First-principles data

* BiGe2Te4 (C2/m): r²SCAN+rVV10 shear modulus of elasticity 16 GPa, modulus of elasticity 43 GPa
* Y₄N₃ (R-3m, No. 166): r²SCAN+rVV10 shear modulus of elasticity 64.5 GPa, modulus of elasticity 163 GPa, Poisson ratio 0.27, mass density 5.48 g/cm3, incompressibility K 116 GPa, elastic anisotropy index Aᵁ 1.2
* Ca₃Pd₃Ga₈ (Immm, No. 71): r2SCAN shear modulus of elasticity 46.2 GPa, modulus of elasticity 115 GPa, Poisson ratio 0.25, mass density 6.36 g/cm3, incompressibility K 75.9 GPa, elastic anisotropy index Aᵁ 0.12
* BaAl₂Te₂Se₂ (Cccm, No. 66): r²SCAN+rVV10 shear modulus of elasticity 15.1 GPa, modulus of elasticity 38.3 GPa, Poisson ratio 0.27, mass density 4.46 g/cm3, incompressibility K 27.2 GPa, elastic anisotropy index Aᵁ 0.96
* GeSbSe (C2/m, No. 12): r²SCAN+rVV10 shear modulus of elasticity 15 GPa, modulus of elasticity 38 GPa
* Sr₃Pt₂O₆ (C2/c, No. 15): r2SCAN shear modulus of elasticity 48.0 GPa, modulus of elasticity 126 GPa, Poisson ratio 0.31, mass density 7.83 g/cm3, incompressibility K 108 GPa, elastic anisotropy index Aᵁ 0.32
* Y₂Rh₅As₂ (P4/mmm, No. 123): r2SCAN shear modulus of elasticity 65.7 GPa, modulus of elasticity 172 GPa, Poisson ratio 0.31, mass density 9.10 g/cm3, incompressibility K 149 GPa, elastic anisotropy index Aᵁ 0.16
* Sc6MnSb2 (P-62m): r2SCAN shear modulus of elasticity 42 GPa, modulus of elasticity 105 GPa